Computed values

## Rb2Pd3S4 (space group Fddd), temperature: 300 K
r²SCAN results
κL: 2.0 W m-1 K-1
kL (no isotope scattering): 2.0 W m-1 K-1
lattice thermal conductivity at a grain size of 100 nm: 1.8 W m-1 K-1
phonon thermal diffusivity: 1.3 mm²/s
volumetric heat capacity at constant volume: 1.54 MJ/(m³ K)
Cv-weighted anharmonic phonon linewidth as % of frequency: 1.8

## CaAlB3O7 (space group Cmme), at 600 K
r²SCAN results
a-axis lattice thermal conductivity: 5.1 W m-1 K-1
κ_lat (b axis): 6.4 W m-1 K-1
lattice thermal conductivity along [001]: 5.2 W m-1 K-1

## GaSiTe (space group R-3m), temperature: 300 K
r2SCAN+rVV10 results
κL: 23 W m-1 K-1
kL (no isotope scattering): 27 W m-1 K-1
lattice thermal conductivity at a grain size of 100 nm: 10 W m-1 K-1
phonon thermal diffusivity: 16 mm²/s
volumetric heat capacity at constant volume: 1.41 MJ/(m³ K)
Cv-weighted anharmonic phonon linewidth as % of frequency: 0.45

## ordered Ba0.5Sr0.5V2N4 (space group P-31m), temperature: 600 K
r²SCAN results
a-axis lattice thermal conductivity: 3.7 W m-1 K-1
κ_lat (b axis): 3.7 W m-1 K-1
lattice thermal conductivity along [001]: 1.6 W m-1 K-1

## CaZnSi2N4 (space group I-4), temperature: 300 K
r²SCAN results
κL: 8.5 W m-1 K-1
kL (no isotope scattering): 8.6 W m-1 K-1
lattice thermal conductivity at a grain size of 100 nm: 5.2 W m-1 K-1
phonon thermal diffusivity: 3.5 mm²/s
volumetric heat capacity at constant volume: 2.41 MJ/(m³ K)
Cv-weighted anharmonic phonon linewidth as % of frequency: 1.8

## SrAl12O19 (space group P63mc), at 600 K
r²SCAN results
a-axis lattice thermal conductivity: 4.5 W m-1 K-1
κ_lat (b axis): 4.5 W m-1 K-1
lattice thermal conductivity along [001]: 3.1 W m-1 K-1

## Cu2MnAlTe4 (space group I-42m), temperature: 300 K
r2SCAN+rVV10 results
remark: metallic, and in good metals electrons carry most of the heat; the lattice part leaves out scattering by electrons, so may be too high
a-axis lattice thermal conductivity: 7.7 W m-1 K-1
κ_lat (b axis): 7.7 W m-1 K-1
lattice thermal conductivity along [001]: 7.5 W m-1 K-1

## ordered SnSe0.5S1.5 (space group Cm), temperature: 600 K
r2SCAN+rVV10 results
κL: 3.9 W m-1 K-1
kL (no isotope scattering): 4.0 W m-1 K-1
lattice thermal conductivity at a grain size of 100 nm: 2.8 W m-1 K-1
phonon thermal diffusivity: 2.3 mm²/s
volumetric heat capacity at constant volume: 1.69 MJ/(m³ K)
Cv-weighted anharmonic phonon linewidth as % of frequency: 4.3

## In3TeSe3 (space group R-3), temperature: 300 K
r2SCAN+rVV10 results
remark: metallic, and in good metals electrons carry most of the heat; the lattice part leaves out scattering by electrons, so may be too high
κL: 1.3 W m-1 K-1
kL (no isotope scattering): 1.3 W m-1 K-1
lattice thermal conductivity at a grain size of 100 nm: 0.89 W m-1 K-1
phonon thermal diffusivity: 0.96 mm²/s
volumetric heat capacity at constant volume: 1.36 MJ/(m³ K)
Cv-weighted anharmonic phonon linewidth as % of frequency: 3.1

## AgInSnTe4 (space group I-4), at 300 K
r2SCAN+rVV10 results
a-axis lattice thermal conductivity: 2.1 W m-1 K-1
κ_lat (b axis): 2.1 W m-1 K-1
lattice thermal conductivity along [001]: 1.9 W m-1 K-1

## Mn2(AsO4)(OH) (space group Pnnm), temperature: 300 K
r2SCAN+U results
κL: 2.3 W m-1 K-1
kL (no isotope scattering): 2.3 W m-1 K-1
lattice thermal conductivity at a grain size of 100 nm: 1.9 W m-1 K-1
phonon thermal diffusivity: 1.0 mm²/s
volumetric heat capacity at constant volume: 2.27 MJ/(m³ K)

## BaCo2Si2O7 (space group C2/c), temperature: 300 K
r2SCAN+U results
a-axis lattice thermal conductivity: 1.3 W m-1 K-1
κ_lat (b axis): 1.8 W m-1 K-1
lattice thermal conductivity along [001]: 2.0 W m-1 K-1